Computed values

PBE0 gives a defect pair of a hafnium dopant on an aluminum site and a hafnium dopant on an aluminum site in 2H-AlN a binding energy (> 0 is attractive) for Hf_Al^+1 + Hf_Al^+1 -> (Hf_Al-Hf_Al)^+2 of -0.56 eV, a binding energy (> 0 is attractive) for Hf_Al^0 + Hf_Al^+1 -> (Hf_Al-Hf_Al)^+1 of 0.78 eV, a binding energy (> 0 is attractive) for Hf_Al^0 + Hf_Al^0 -> (Hf_Al-Hf_Al)^0 of 1.31 eV, a binding energy (> 0 is attractive) for Hf_Al^-1 + Hf_Al^0 -> (Hf_Al-Hf_Al)^-1 of 1.73 eV and a binding energy (> 0 is attractive) for Hf_Al^-1 + Hf_Al^-1 -> (Hf_Al-Hf_Al)^-2 of 1.64 eV. HSE predicts that a defect pair of a carbon dopant on a nitrogen site and a magnesium dopant on a boron site in h-BN (remark: C_N–Mg_B(-2) has rearranged away from the named sites) has a binding energy (> 0 is attractive) for C_N^-1 + Mg_B^-1 -> (C_N-Mg_B)^-2 of 0.43 eV. HSE gives a defect pair of a calcium dopant on a gallium site and a magnesium dopant on a gallium site in monoclinic Ga2O3 (remark: the host may rearrange around Ca_Ga–Mg_Ga(+1)) a binding energy (> 0 is attractive) for Fermi level at the host's own trapped hole's level of 0.25 eV. HSE predicts that a defect pair of a zinc dopant on an indium site and the hydrogen interstitial in cubic In2O3 has a binding energy (> 0 is attractive) for Fermi energy at mid-gap of 0.86 eV, a binding energy (> 0 is attractive) for Fermi energy at the conduction band edge of 0.86 eV and a binding energy (> 0 is attractive) for neutral defects of 2.65 eV. HSE predicts that a lanthanum–oxygen divacancy in hexagonal La2O3 (remark: v_La–v_O(-5) may not be converged) has a binding energy (> 0 is attractive) for Fermi energy at the conduction band edge of -0.59 eV. HSE predicts that As on N's site next to F on N's site in wurtzite GaN in P63mc has a binding energy (> 0 is attractive) for As_N^0 + F_N^+2 -> (As_N-F_N)^+2 of 0.15 eV and a binding energy (> 0 is attractive) for As_N^0 + F_N^0 -> (As_N-F_N)^0 of 1.10 eV. r²SCAN gives a defect pair of the hydrogen interstitial and the hydrogen interstitial in InGaZnO4 in No. 10 (ordered alloy phase) a binding energy (> 0 is attractive) for H_i^+1 + H_i^+1 -> (H_i-H_i)^+2 of -0.34 eV. HSE gives a defect pair of a magnesium dopant on an aluminum site and the hydrogen interstitial in rhombohedral LaAlO3 (remark: a level of Mg_Al–H_i may be missing) a binding energy (> 0 is attractive) for Mg_Al^+1 + H_i^+1 -> (Mg_Al-H_i)^+2 of 0.18 eV, a binding energy (> 0 is attractive) for Mg_Al^0 + H_i^+1 -> (Mg_Al-H_i)^+1 of 0.31 eV, a binding energy (> 0 is attractive) for Mg_Al^-1 + H_i^+1 -> (Mg_Al-H_i)^0 of 0.40 eV and a binding energy (> 0 is attractive) for Mg_Al^-1 + H_i^-1 -> (Mg_Al-H_i)^-2 of 0.09 eV.